Formula	Symmetry	System	Functional	Result
RbSmS2	No. 166	electrons as charge carriers	r²SCAN + SOC	Seebeck coefficient at 600 K (doping 1e+18 per cm³) -625 μV/K; Seebeck coefficient at 600 K (doping 1e+19 per cm³) -427 μV/K; Seebeck coefficient at 600 K (doping 1e+20 per cm³) -235 μV/K; Seebeck coefficient at 600 K (doping 1e+21 per cm³) -82 μV/K
Nb6Mo5Ru	No. 71	-	r2SCAN	bulk modulus 229 GPa